Simulation summary

| Compound | Space group | Functional | Result |
|---|---|---|---|
| TlAgMn2Br8 | P-3 | r2SCAN+U+rVV10 | band centre from the Fermi level (filled shells, Mn 3d) -3.31 eV; electrons per atom (filled shells, Br 4p) 5.4; band centre from the Fermi level (filled shells, Br 4p) -1.97 eV |
| TiGeSe | P4/nmm | r2SCAN meta-GGA | band centre from the Fermi level (filled shells, Se 4p) -4.15 eV |
| La8PtP3Te4 | R-3m | r2SCAN+rVV10 | band centre from the Fermi level (filled shells, P 3p) -2.55 eV; electrons per atom (filled shells, Te 5s) 1.6; band centre from the Fermi level (filled shells, Te 5s) -11.75 eV; electrons per atom (filled shells, Te 5p) 4.4; band centre from the Fermi level (filled shells, Te 5p) -3.44 eV |
| Sn6SeS5 | C2/m | r2SCAN+rVV10 | band centre from the Fermi level (filled shells, S 3p) -4.03 eV |
| GaBi | P21/m | r2SCAN+rVV10 | band centre from the Fermi level (filled shells, Bi 6p) -2.75 eV |
| BaY5Bi6 | C2/m | r2SCAN+rVV10 | band centre from the Fermi level (filled shells, Bi 6p) -1.58 eV |
| AgSn2Se4 | Fd-3m | r2SCAN+rVV10 | band centre from the Fermi level (filled shells, Se 4p) -3.52 eV |
| Pu2HBr3 | C2/m | r2SCAN+U | band centre from the Fermi level (filled shells, Br 4p) -4.86 eV |
| La4BiAsSe2 | P2/m | r2SCAN+rVV10 | band centre from the Fermi level (filled shells, Bi 6p) -2.26 eV; electrons per atom (filled shells, As 4s) 1.5; band centre from the Fermi level (filled shells, As 4s) -10.52 eV; electrons per atom (filled shells, As 4p) 3.8; band centre from the Fermi level (filled shells, As 4p) -2.56 eV; electrons per atom (filled shells, Se 4p) 4.5 |
| CeHg2In3Cl6 | C2/m | r2SCAN+U | band centre from the Fermi level (filled shells, In 5s) -4.08 eV; electrons per atom (filled shells, In 5p) 1.3; electrons per atom (filled shells, Cl 3p) 5.4; band centre from the Fermi level (filled shells, Cl 3p) -4.02 eV |
| La6As2Te3S | C2/m | r2SCAN+rVV10 | band centre from the Fermi level (filled shells, As 4p) -2.67 eV; electrons per atom (filled shells, Te 5s) 1.6; band centre from the Fermi level (filled shells, Te 5s) -11.96 eV; electrons per atom (filled shells, Te 5p) 4.4; band centre from the Fermi level (filled shells, Te 5p) -3.66 eV; electrons per atom (filled shells, S 3p) 4.5 |
| La6SbAs3Se2 | C2/m | r2SCAN+rVV10 | band centre from the Fermi level (filled shells, Se 4p) -4.06 eV |
| Cs3In2Cl7 | I4/mmm | r2SCAN+rVV10 | band centre from the Fermi level (filled shells, Cl 3p) -4.33 eV |
| In2SnSb3 | Cc | r2SCAN+rVV10 | band centre from the Fermi level (filled shells, Sn 5p) -3.89 eV; electrons per atom (filled shells, Sb 5s) 1.5; band centre from the Fermi level (filled shells, Sb 5s) -10.02 eV; electrons per atom (filled shells, Sb 5p) 3.4; band centre from the Fermi level (filled shells, Sb 5p) -3.33 eV |
| TlCuAsSe3 | P21/m | r2SCAN+rVV10 | band centre from the Fermi level (filled shells, As 4s) -10.27 eV; electrons per atom (filled shells, As 4p) 2.7; electrons per atom (filled shells, Se 4p) 4.4; band centre from the Fermi level (filled shells, Se 4p) -2.74 eV |
| Ge2AsS2 | C2/m | r2SCAN+rVV10 | band centre from the Fermi level (filled shells, As 4p) -4.03 eV; electrons per atom (filled shells, S 3p) 4.4; band centre from the Fermi level (filled shells, S 3p) -3.68 eV |
| Sc4AlC2Bi | P-6m2 | r2SCAN meta-GGA | band centre from the Fermi level (filled shells, Bi 6s) -11.46 eV; electrons per atom (filled shells, Bi 6p) 3.6; band centre from the Fermi level (filled shells, Bi 6p) -3.26 eV |
| YSc2SiC | P4/mmm | r2SCAN meta-GGA | band centre from the Fermi level (filled shells, C 2p) -2.90 eV |
| Y6CTe3S2 | C2/m | r2SCAN meta-GGA | band centre from the Fermi level (filled shells, Te 5p) -3.85 eV; electrons per atom (filled shells, S 3p) 4.6; band centre from the Fermi level (filled shells, S 3p) -5.36 eV |
| AgSn2SeS3 | R-3m | r2SCAN+rVV10 | band centre from the Fermi level (filled shells, Se 4p) -3.62 eV; electrons per atom (filled shells, S 3p) 4.6; band centre from the Fermi level (filled shells, S 3p) -4.01 eV |
| Na4Bi3MnSe8 | R-3m | r2SCAN+rVV10 | band centre from the Fermi level (filled shells, Se 4p) -2.17 eV |
| La4As3Se | P2/c | r2SCAN+rVV10 | band centre from the Fermi level (filled shells, As 4p) -2.39 eV; electrons per atom (filled shells, Se 4p) 4.5; band centre from the Fermi level (filled shells, Se 4p) -4.04 eV |